First-principles data

Crystal & Space group & Case & Functional & Result \\
\hline
CuBSe2 & Pna21 & Se on B's site & r²SCAN with HSE06 band edges & unpaired electron number in the q = +1 state 0.00; unpaired electron number in the q = 0 state 1; unpaired electron number in the q = -1 state 0.00; unpaired electron number in the q = -2 state 1; unpaired electron number in the q = -3 state 0.00 \\
Bi6O20P4Sr & P-1 & strontium monovacancy (V(Sr)) & r²SCAN with HSE06 band edges & unpaired electron number in the q = +2 state 0.00; unpaired electron number in the q = +1 state 1; unpaired electron number in the q = -1 state 1; unpaired electron number in the q = -2 state 0.00 \\